Calculated properties

Calculations on tetragonal CoVO4 in I4_1md with Meep, on r2SCAN+U with the gap of HSE06 yield a wire grid polariser extinction ratio (ER) at 365 nm of 30.3 dB and an optical transmittance of the wire grid at a wavelength of 365 nm of 64 %.
With r2SCAN+rVV10, we obtain for the rhombohedral LaAlO3(01-12) (distorted by relaxation)/ML WS2 interface (remark: an idealized interface; this method failed its lab check) an ion-clamped inverse interfacial capacitance Ci⁻¹ of 7.8 m²/F and an excess equivalent oxide thickness Δteq at fixed ionic positions of 2.7 Å.
Calculations on monoclinic PrErS3 in P2_1/m with hybrid DFT (HSE06) (remark: 4f levels left out) yield a calculated energy band gap of 1.40 eV.
With r2SCAN with HSE06 band edges, we obtain for Co replacing Mg in monoclinic ordered Mg0.125Zn0.875O in Cm a number of unpaired electrons in the +2 charge state of 5, a number of unpaired electrons in the +1 charge state of 4 and a number of unpaired electrons in the 0 charge state of 3.
With DFT (r2SCAN), we obtain for hexagonal YNi3Ga2 in P-62m an E_f of -0.57 eV per atom.
With r2SCAN shifted to the HSE06 gap, we obtain for orthorhombic Ag5(PO4)F2 in Amm2 a calculated optical absorption onset relative to Eg of 1.25 eV, a direct absorption onset at α = 10 μm⁻¹ of 3.65 eV, a direct absorption coefficient at 589 nm of 0.045 per μm and a theoretical maximum power conversion efficiency of a 0.5 μm thick solar cell from direct absorption of 5.5 %.
With DFT (r2SCAN), we obtain for triclinic Nb12MoO33 in P1 an electronic part of the relative permittivity (εel) of 5.12, an ionic dielectric constant of 40.1, a refractive index of 2.26, a Δn of 0.033, a sub-bandgap reflectance of 0.150 and an electronic polarizability αe of 88.1 Å³ per formula unit.
As measured, As2Se3 (amorphous) has an optical gap of 1.76 eV (Tauc plot). As measured, As2Se3 (phase not stated) has a smallest direct gap of 2.0 eV (single crystal, 300 K, optical absorption). Calculations on monoclinic As2Se3 in P2_1/m with hybrid DFT (HSE06) yield a calculated minimum direct energy gap of 1.04 eV and a calculated band-gap energy (incl. SOC) of 0.96 eV.
With DFT (r2SCAN), we obtain for monoclinic Ti4Ta2Sn3C3 in C2/c a mean atoms-in-molecules (AIM) basin volume for Ti of 9.8 Å^3, a mean atoms-in-molecules (AIM) basin volume for Ta of 14.3 Å^3, a mean atoms-in-molecules (AIM) basin volume for Sn of 24.7 Å^3 and a mean atoms-in-molecules (AIM) basin volume for C of 12.9 Å^3.
With DFT (PBEsol), we obtain for cubic Cs2KRhCl6 in Fm-3m a lowest optical phonon frequency at Γ (imaginary shown as negative) of 20.76 1/cm, a strong-absorption onset (α = 10 μm⁻¹) of 3.388 eV, a R at 589 nm of 12.05 %, a refractive index at 589 nm of 2.063, a 589 nm extinction coefficient of 0.027 and a refractive index at 193 nm of 1.915.
With DFT (r2SCAN), we obtain for Ni2ZnAl in P4/mmm a ρλ product along the least favorable axis of 7.79 ×10⁻¹⁶ Ω m².
Calculations on Y5Sc4Mg in P2/m with DFT (r2SCAN) yield a number of interstitial electrons per formula unit of 0.22.